DFT results

compound & space group & measured & theory & result \\
\hline
triclinic PaPbLi$_2$Cl$_8$ & P$\bar{1}$, No. 2 & - & r2SCAN+rVV10 & m(Pa) 0.92 μ_B \\
Zr3CoCu2 & Cmmm & - & r²SCAN & m(Co) -1.58 μ_B; m(Cu) 0.09 μ_B \\
TlSe2Cl6 & C2/c & - & r2SCAN+rVV10 & m(Se) 0.15 μ_B \\
rhombohedral V$_3$Br$_8$ & R$\bar{3}$m, No. 166 & - & r2SCAN+U+rVV10 & m(V) 2.16 μ_B \\
Na2PuSbSe4 & P2/m & - & r2SCAN+rVV10 & m(Pu) 4.82 μ_B \\
cubic SnTi$_3$O & Pm$\bar{3}$m, No. 221 & - & r²SCAN & m(Ti) 0.64 μ_B; m(O) 0.06 μ_B \\
Ti4CoCu & P4/mmm & - & r²SCAN & m(Co) 1.19 μ_B \\
monoclinic Pt$_6$CoW & C2/m, No. 12 & - & r²SCAN & m(W) -0.08 μ_B; m(Co) 2.26 μ_B \\
orthorhombic NaNpO$_5$C & Pmn2$_1$, No. 31 & - & r2SCAN+U & m(Np) 1.56 μ_B \\
trigonal Fe$_8$TaSc$_3$ & P3m1, No. 156 & - & r²SCAN & m(Ta) -0.94 μ_B \\
rhombohedral neptunium monocarbide & R$\bar{3}$m, No. 166 & NpC (NaCl type, Fm-3m): ordered moment 2.1 μB (for Np) & r²SCAN & m(Np) 2.71 μ_B; m(C) -0.29 μ_B \\
tetragonal Ag$_2$Pt$_5$Pd & I4/mmm, No. 139 & - & r²SCAN & m(Pd) 0.13 μ_B \\
tetragonal CoFeGdSi$_2$ & I$\bar{4}$m2, No. 119 & - & r²SCAN & m(Gd) 7.11 μ_B; m(Fe) -0.98 μ_B; m(Co) 0.63 μ_B \\
cubic RhRuMgPu & F$\bar{4}$3m, No. 216 & - & r²SCAN & m(Pu) 4.38 μ_B; m(Ru) -0.48 μ_B; m(Rh) -0.23 μ_B \\
monoclinic GaCo$_5$ & C2/m, No. 12 & - & r²SCAN & m(Ga) -0.04 μ_B \\
rhombohedral NpCdF$_6$ & R$\bar{3}$, No. 148 & - & r²SCAN & m(Np) 2.58 μ_B \\
monoclinic TiNp$_2$Tl$_2$S$_6$ & C2/m, No. 12 & - & r2SCAN+rVV10 & m(Np) 3.46 μ_B; m(Ti) 0.38 μ_B \\
tetragonal FeScSi & I4/mmm, No. 139 & - & r²SCAN & m(Sc) -0.20 μ_B; m(Fe) 2.59 μ_B; m(Si) -0.03 μ_B \\
orthorhombic Al$_2$GaRh$_2$FeHf$_3$ & Imm2, No. 44 & - & r²SCAN & m(Fe) 2.14 μ_B \\
orthorhombic AlNiS$_2$ & I2$_1$2$_1$2$_1$, No. 24 & - & r²SCAN & m(Ni) 0.91 μ_B \\
monoclinic Cr$_2$MgCuBa$_2$F$_{14}$ & C2/c, No. 15 & - & r2SCAN+U & m(Cu) -0.77 μ_B; m(Cr) 2.39 μ_B \\
CsZnPuCl6 & P312 & - & r2SCAN+U & m(Pu) 4.72 μ_B \\
Rb3Tl3PuBr8 & R-3m & - & r2SCAN+rVV10 & m(Pu) 5.51 μ_B \\
GaCrTiO6 & P42nm & - & r2SCAN+U & m(Cr) 1.11 μ_B \\